First-principles data

MnTi₂O₄ in I4₁/a, tetragonal was studied in r²SCAN+U, where its logarithmic volume derivative of the magnetic moment equals 0.20 and its K equals 163 GPa.
Within r²SCAN, Sr₂MgIr₂ in C2/c, monoclinic is found to have a logarithmic volume derivative of the magnetic moment of 3.02 and a K of 60.2 GPa.
Cs₃Re₂SF₁₀ in I4/mmm, tetragonal was studied in r²SCAN, where its logarithmic volume derivative of the magnetic moment equals 0.54 and its K equals 15.9 GPa.
Within r²SCAN, CuPt₂RhO₆ in Cmmm, orthorhombic is found to have a logarithmic volume derivative of the magnetic moment of 0.37 and a K of 213 GPa.
Within r²SCAN, Ti3W in Fm-3m is found to have a logarithmic volume derivative of the magnetic moment of 0.97 and a K of 153 GPa.
Ba₄GaSi₃ in Pmm2, orthorhombic was studied in r²SCAN, where its logarithmic volume derivative of the magnetic moment equals -1.97 and its K equals 30.7 GPa.
HfCrZn₄ in F4̄3m, cubic was studied in r²SCAN, where its logarithmic volume derivative of the magnetic moment equals 1.33 and its K equals 115 GPa.
Within r²SCAN, Ba₂PdTeO₆ in C2/m, monoclinic is found to have a logarithmic volume derivative of the magnetic moment of 0.11 and a K of 103 GPa.
Within r²SCAN, Nb6Ni7 in R-3m is found to have a logarithmic volume derivative of the magnetic moment of 3.58 and a K of 210 GPa.
Sc6Ga2O in Fm-3m was studied in r²SCAN, where its logarithmic volume derivative of the magnetic moment equals 0.72 and its K equals 86.1 GPa.
MnAl in Pnma, orthorhombic was studied in r²SCAN, where its logarithmic volume derivative of the magnetic moment equals 0.94 and its K equals 97.4 GPa.
Ni₄Pd₄Pt in I4/mmm, tetragonal was studied in r²SCAN, where its logarithmic volume derivative of the magnetic moment equals 0.52 and its K equals 197 GPa.
Within r²SCAN+U, FeP₄O₁₁ in P1̄, triclinic is found to have a logarithmic volume derivative of the magnetic moment of 0.00 and a K of 30.6 GPa.
ZrTiPdAg in P4mm was studied in r²SCAN, where its logarithmic volume derivative of the magnetic moment equals 7.15 and its K equals 124 GPa.
MnAu₄In in P4/mmm, tetragonal was studied in r²SCAN, where its logarithmic volume derivative of the magnetic moment equals 0.25 and its K equals 111 GPa.
Within r²SCAN, Sc₃Co₂NiSn₃ in P6̄2m, hexagonal is found to have a logarithmic volume derivative of the magnetic moment of 2.03 and a K of 109 GPa.
Within r²SCAN, V₁₂AlGe₃ in Pmmm, orthorhombic is found to have a logarithmic volume derivative of the magnetic moment of 8.31 and a K of 164 GPa.
Within r²SCAN, Fe3Co5 in Im-3m is found to have a logarithmic volume derivative of the magnetic moment of 0.30 and a K of 210 GPa.
Ni₇Cu₄Zn in P1̄, triclinic was studied in r²SCAN, where its logarithmic volume derivative of the magnetic moment equals 3.13 and its K equals 188 GPa.
Within r²SCAN+rVV10, VTeSe4 in C2/m is found to have a logarithmic volume derivative of the magnetic moment of 0.23 and a K of 27.2 GPa.
MnNi₂PdN in P4/mmm, tetragonal was studied in r²SCAN, where its logarithmic volume derivative of the magnetic moment equals 0.70 and its K equals 195 GPa.
Within r²SCAN, ScCo₄Sn₆ in I4̄2m, tetragonal is found to have a logarithmic volume derivative of the magnetic moment of 2.11 and a K of 114 GPa.
Nb3CrMn8 in Cm was studied in r²SCAN, where its logarithmic volume derivative of the magnetic moment equals 1.62 and its K equals 90.2 GPa.
tetragonal Heusler Rh₂FeSb was studied in r²SCAN, where its logarithmic volume derivative of the magnetic moment equals 0.59 and its K equals 196 GPa.